DFT results

At the PBEsol level, orthorhombic GaMg14Li (Amm2) shows a volume of the conventional unit cell (32 atoms) of 692.7 Å³.
At the SevenNet-0 (machine-learned potential) level, orthorhombic CrSi2 (Fddd) shows a unit cell volume of 286.3 Å³ and a number of formula units Z of 8.
At the r2SCAN level, tetragonal Ru8Sc10Ba3 (P4/mmm) shows a volume of the conventional unit cell of 541.4 Å³ and a number of atoms in the cell of 21.
According to optB86b-vdW, Li9Cu4Cl7 (Cmmm) has a unit-cell volume (40 atoms) of 657.6 Å³.
At the MACE-MPA-0 (machine-learned potential) level, monoclinic CoGe (C2/m) shows a volume of the unit cell of 211.5 Å³ and a number of formula units Z of 8.
According to GFN1-xTB (tight binding), monoclinic AlGa3N4 (Pm) has a unit cell volume (8 atoms) of 102.4 Å³.
According to r2SCAN, Na2HfSi2O7 (P-1) has a unit cell volume of 296.9 Å³ and a number of atoms in the cell of 24.
According to RPBE, Rh2S3 (Pbcn) has a volume of the unit cell (20 atoms) of 325.4 Å³.
According to WC, RuAl (Cmme) has a unit-cell volume of 221.7 Å³ and a number of atoms in the cell of 16.
According to r2SCAN+rVV10, trigonal NiSb2Te5 (P3) has a cell volume V of 1437 Å³ and a number of atoms in the cell of 48.
At the EAM (force field) level, hexagonal Cu3Ta (P-6m2) shows a cell volume of 53.91 Å³ and a number of atoms in the cell of 4.
According to rev-vdW-DF2, orthorhombic Cr2OTeI2 (Pmm2) has a unit cell volume of 151.7 Å³ and a number of atoms in the cell of 6.